Computed values

According to PET-OMAD-S (machine-learned potential), monoclinic LiNaH₂S₂ (space group No. 5) has a unit cell volume of 215.7 Å³ and a number of atoms in the cell of 12.

According to PBE, tetragonal OsTa₂B₂ (space group No. 127) has a conventional cell volume (Z = 2) of 120.4 Å³ and a volume per atom of 12.04 Å³.

According to PBE, orthorhombic AuMgBa (space group No. 62) has a cell volume of 359.0 Å³, a number of formula units Z of 4 and a volume per atom of 29.92 Å³.

At the SevenNet-0 (machine-learned potential) level, tetragonal CuCaOSe (space group No. 129) shows a cell volume V of 163.0 Å³ and a number of atoms in the cell of 8.